| Crystal | Symmetry | Theory | Remark | Result | experiment |
|---|---|---|---|---|---|
| NbAlCa2O6 | I4/m | DFT (r2SCAN) | - | density 4.43 g/cm³ | - |
| Ga5CoSc | P4/mmm | DFT (r2SCAN) | - | density 6.81 g/cm³; energy above competing phases -22 meV/atom; cohesive energy 3.71 eV/atom; states at Fermi level 0.29 per eV per atom | - |
| TiFe3O5F3 | Pm | r²SCAN+U | - | density 4.51 g/cm³; energy above competing phases 16 meV/atom | - |
| amorphous B21Co73Mo6 | - | DFT (r2SCAN) | a learned potential made the glass | density 8.50 g/cm³ | - |
| CuAl2PN4 | Pmn21 | DFT (r2SCAN) | - | density 4.23 g/cm³; energy above competing phases -43 meV/atom; cohesive energy 5.20 eV/atom | - |
| TaSiSe | P4/nmm | r²SCAN+rVV10 | - | density 8.65 g/cm³; energy above competing phases 70 meV/atom; cohesive energy 5.93 eV/atom; states at Fermi level 0.36 per eV per atom | - |
| Pd3MgTe6 | P-31m | DFT (PBEsol) | - | density 7.71 g/cm³; energy above competing phases 84 meV/atom; states at Fermi level 0.60 per eV per atom | - |
| ZrCu2Cl6 | R-3 | HSE06+D3 | - | density 3.257 g/cm³; mean distance to the nearest neighbour 2.280 Å; lattice constant a 6.424 Å; lattice constant c 18.44 Å; mean distance from the Zr site to its 6 nearest neighbours 2.476 Å | - |
| GaPtSr | Pnma | DFT (r2SCAN) | - | density 8.92 g/cm³; energy above competing phases 50 meV/atom; cohesive energy 4.31 eV/atom; states at Fermi level 0.77 per eV per atom | - |
| amorphous Ti0.85Bi0.08Si0.07O1.96 | - | r²SCAN+rVV10 | a learned potential made the glass | density 4.252 g/cm³; Young's modulus 108.886 GPa; mean coordination of the cations 5.493; mean bond length 1.962 Å; formation energy -3.137 eV/atom | - |
| GeI4 | P21/c | r²SCAN+rVV10 | - | density 4.55 g/cm³; energy above competing phases -53 meV/atom; cohesive energy 2.27 eV/atom | GeI4 (Pa-3): cohesive energy = 1.92 eV per atom (heats of formation); GeI4 (cubic, Pa-3): density = 4.322 g/cm³ (299 K) |
| amorphous Mg0.29Zn0.29Ga0.23Hf0.19O1.305 | - | r²SCAN+rVV10 | a learned potential made the glass | density 5.75 g/cm³ | - |
| Pt2Ta | Cmcm | DFT (r2SCAN) | - | density 19.62 g/cm³; energy above competing phases -64 meV/atom; cohesive energy 7.26 eV/atom; states at Fermi level 0.35 per eV per atom | - |
| amorphous Ta68Hf32 oxide | - | r²SCAN+rVV10 | a learned potential made the glass | density 7.80 g/cm³ | - |
| CrB-type MnB | - | DFT (r2SCAN) | - | density 6.54 g/cm³; energy above competing phases 11 meV/atom; cohesive energy 5.17 eV/atom; states at Fermi level 0.31 per eV per atom | MnB (FeB type, Pnma): density = 6.45 g/cm³ (directly measured, not X-ray, direct density measurement) |
| Bi3In5 | I4/mcm | DFT (LDA) | - | density 9.25 g/cm³; energy above competing phases 25 meV/atom; states at Fermi level 0.48 per eV per atom | - |